| crystal | symmetry | functional | result |
|---|---|---|---|
| As1 Cl1 Sr2 | R-3m | MACE-MPA-0 (machine-learned potential) | conventional cell volume (hexagonal axes) 386.0 Å³; number of atoms in the cell 12; volume per atom 32.17 Å³ |
| barium cobalt gallium oxide (Ba16Co15GaO48) | P-1 | r²SCAN+U | volume of the conventional unit cell (Z = 1) 1071 Å³ |
| Br2 Ca2 F1 H1 | P-4m2 | r²SCAN+D3(BJ) | unit cell volume (6 atoms) 117.5 Å³ |
| Cl1 O4 Sb3 | P2/c | DFT-r2SCAN | conventional cell volume (16 atoms) 293.6 Å³ |
| calcium tin sulfide (Ca2SnS4) | P2_1/m | r²SCAN+rVV10 | unit cell volume 387.5 Å³; number of atoms in the cell 14 |
| niobium oxide (Nb2O5) | Pbam | DFT-PBE | cell volume V (14 atoms) 247.8 Å³ |
| Br1 Cl3 Cs2 Yb1 | C2/m | DFT-HSE06 | unit cell volume 526.9 Å³; number of formula units Z 2 |
| Mn2CoPb intermetallic | Imm2 | DFT-r2SCAN | unit cell volume (8 atoms) 129.9 Å³ |
| indium niobium oxide (InNbO4) | I-4m2 | DFT-PBEsol | volume of the unit cell 166.8 Å³; number of atoms in the cell 12 |
| WCrFe | Imma | DFT-PBEsol | volume of the unit cell 146.6 Å³; number of atoms in the cell 12; volume per atom 12.22 Å³ |
| omega-phase Ti | - | spline MEAM (force field) | unit cell volume 51.72 Å³; number of atoms in the cell 3 |
| Al1 As2 Ga2 Sb5 | R3m | DFT-r2SCAN | volume of the unit cell (hexagonal axes, Z = 3) 941.0 Å³ |
| barium strontium copper oxide (Ba3SrCuO5) | Cmcm | DFT-r2SCAN | unit cell volume 744.4 Å³; number of atoms in the cell 40; volume per atom 18.61 Å³ |
| CoTi2Te4 | C2/m | N12 | unit cell volume 288.5 Å³; number of atoms in the cell 14; volume per atom 20.61 Å³ |
| Ga1 Ge1 Se1 | P6_3mc | r²SCAN+rVV10 | volume of the unit cell 288.1 Å³; number of formula units Z 4 |
| CdInPSe | R3m | PET-MAD-S 1.6 (machine-learned potential) | unit cell volume (hexagonal axes) 325.6 Å³; number of formula units Z 3 |
| BaNi | P63/mmc | MACE-MPA-0 (machine-learned potential) | unit cell volume 114.4 Å³; number of formula units Z 2 |
| TiRh2Al3 intermetallic | Pm | DFT (LDA) | unit cell volume 84.67 Å³; number of atoms in the cell 6 |
| lanthanum germanide (La5Ge4) | C2/m | DFT-r2SCAN | volume of the conventional unit cell (Z = 2) 508.4 Å³; volume per atom 28.24 Å³ |
| Cr1 O6 Se2 | P2_1/c | r²SCAN+rVV10 | cell volume (Z = 2) 230.8 Å³; volume per atom 12.82 Å³ |
| alpha-SrAl2O4 | - | MS2 | unit-cell volume 382.5 Å³; number of formula units Z 4 |
| NiCu intermetallic | Pmma | MACE-MPA-0 (machine-learned potential) | cell volume 45.70 Å³; number of formula units Z 2 |
| aluminum titanium tantalum nitride (AlTiTaN4) | I2_12_12_1 | DFT-r2SCAN | cell volume V 611.5 Å³; number of formula units Z 8 |
| TiSi2-type TiGe2 | - | DFT-r2SCAN | unit cell volume (Z = 8) 380.0 Å³; volume per atom 15.83 Å³ |
| rock-salt CaSe | Fm-3m | revTPSS | unit cell volume 208.7 Å³; number of atoms in the cell 8 |
| α-Hf2O(PO4)2 | C2/m | r²SCAN+rVV10 | volume of the conventional unit cell 666.1 Å³; number of formula units Z 4; volume per atom 12.81 Å³ |
| TiCoNi2Al2 intermetallic | P3m1 | EAM (force field) | cell volume 82.21 Å³; number of atoms in the cell 6; volume per atom 13.70 Å³ |
| Pb3CdSeTe3 | Cm | DFT-r2SCAN | unit-cell volume 515.9 Å³; number of atoms in the cell 16 |
| Al1 As4 B1 Ga2 | I-42m | DFT-PBEsol | unit cell volume 321.2 Å³; number of atoms in the cell 16; volume per atom 20.07 Å³ |
| Ge2 La2 Se1 | R-3m | r²SCAN+rVV10 | unit cell volume (hexagonal axes) 385.4 Å³; number of formula units Z 3; volume per atom 25.69 Å³ |
| W2Mo2Ge3Si5 | Pm | DFT-r2SCAN | unit cell volume 168.3 Å³; number of formula units Z 1 |
| lead zirconium oxide (PbZrO3) | R-3 | SevenNet-0 (machine-learned potential) | unit cell volume (hexagonal axes) 545.5 Å³; number of formula units Z 6 |